Simulation summary

r2SCAN meta-GGA gives Ca2Ag5Zn4 [Immm] an EFG tensor eigenvalue V_zz for Ca of 1.89 ×10²¹ V/m², an EFG asymmetry (Ca) of 0.36, an unsigned quadrupole coupling constant (QCC) of Ca of 1.87 MHz, a highest-frequency Ca NQR line of 0.394 MHz, an EFG tensor eigenvalue V_zz for Zn of -4.07 ×10²¹ V/m² and an EFG asymmetry (Zn) of 0.10. DFT (PBEsol) gives ZrTa2TiB4 [Pmm2] a lowest zone-center optical phonon frequency (negative if imaginary) of 121.5 cm^-1, an electron-phonon coupling constant λ of 0.298 and an electron MFP at room temperature of 8.915 nm.